Calculations on rutile HfO<sub>2</sub> with MACE-MPA-0 (machine-learned potential) yield a unit cell volume of 76.42 Å³ and a number of formula units Z of 2.
Calculations on TiRhPtZn (I-4m2) with DFT-r2SCAN yield a cell volume V of 114.2 Å³ and a number of atoms in the cell of 8.
With DFT-r2SCAN, we obtain for CuAgGa2Se4 (P1) a cell volume (Z = 2) of 376.8 Å³.
Calculations on orthorhombic CuAsSe<sub>2</sub> (Pnma, No. 62) with r2SCAN+rVV10 yield a unit cell volume of 347.8 Å³ and a number of atoms in the cell of 16.
Calculations on tetragonal CeZr<sub>7</sub>O<sub>16</sub> (P-42m, No. 111) with DFT-r2SCAN yield a unit cell volume of 354.7 Å³ and a number of formula units Z of 1.
Calculations on tetragonal RuSi<sub>2</sub> (P4/mmm, No. 123) with OFR2 yield a conventional cell volume (Z = 1) of 42.68 Å³.
With rVV10, we obtain for LiO2Cl (Cmcm) a conventional cell volume of 222.7 Å³, a number of atoms in the cell of 16 and a volume per atom of 13.92 Å³.
With MACE-MPA-0 (machine-learned potential), we obtain for monoclinic Li<sub>2</sub>Tl<sub>2</sub>STe<sub>3</sub> (C2, No. 5) a unit cell volume of 505.3 Å³, a number of atoms in the cell of 16 and a volume per atom of 31.58 Å³.